DFT results

Q: What does hybrid DFT (HSE06) give for RbMg4Sb3 in P4/mmm (+1% uniaxial strain along [001])?
A: The electron effective mass is 0.36 m_e.